compound & space group & functional & remark & magnetic moment [μB/formula unit] \\
\hline
Sr$_2$TaO$_3$N & I4mm, no. 107 & r2SCANh & - & 0.00 \\
CoCu$_6$ & R$\bar{3}$, no. 148 & PBEsol+SOC & another spin order may be lower & 1.42 \\
MnFeGa$_2$Rh$_4$O$_{12}$ & Pmm2, no. 25 & r2SCAN+U & - & 1.0 \\
scheelite-type CaMoO4 & I41/a & HSE06 hybrid DFT & - & 0.00 \\
Hf3TiNi4Ge4 & Pm & r2SCAN meta-GGA & - & 0.00 \\
Bi3Cu2Sb3O14 & R-3m & r2SCAN meta-GGA & the magnetic order is undecided & 2.00 \\
Co$_2$Cu$_2$Al$_3$ & I4mm, no. 107 & DFT (PBEsol) & - & 0.24 \\
PuSe & Pm-3m & PBEsol+SOC & another spin order may be lower & 5.53 \\
Ca$_2$GaMoO$_6$ & P2$_1$/c, no. 14 & r2SCAN+U & - & 1.0 \\
NiScO$_3$ & R3, no. 146 & r2SCAN+U & - & 1.0 \\
Sc$_5$InN$_5$ & P4/mmm, no. 123 & r2SCAN meta-GGA & - & 0.00 \\
Ba$_6$RuSn$_2$ & Fm$\bar{3}$m, no. 225 & r2SCAN+rVV10 & - & 0.00 \\
Mn$_3$Rh$_4$As & R$\bar{3}$m, no. 166 & r2SCAN meta-GGA & - & 14.02 \\
Lu4Sc2IrO12 & P1 & r2SCAN meta-GGA & another spin order may be lower & 3.00 \\
Rb$_2$NiBr$_5$ & I4mm, no. 107 & HSE06 hybrid DFT & - & 1.00 \\
AgFeO2 & R-3m & DFT (PBEsol) & other calculations of this phase find no net moment & 1.05 \\
Li$_3$Sc$_2$PuS$_6$ & C2/m, no. 12 & r2SCAN meta-GGA & - & 0.00 \\
EuCdGeS$_4$ & Ama2, no. 40 & AM05 & in its own antiferromagnetic order & 0.00 \\
N$_6$SO$_2$ & C2/c, no. 15 & r2SCAN+rVV10 & - & 0.00 \\
HoTiGe & P4/nmm & WC & - & 3.82 \\
Ag$_{12}$Mo$_4$O$_{17}$ & P$\bar{4}$, no. 81 & r2SCAN+U & - & 0.00 \\
RbCu4Se3 & P4/mmm & r2SCAN meta-GGA & - & 0.00 \\
Cr2TaNbC4 & P2/m & DFT (PBEsol) & another spin order may be lower & 3.03 \\
CrTaN$_2$ & R$\bar{3}$m, no. 166 & LAK & other calculations of this phase find no net moment & 1.87 \\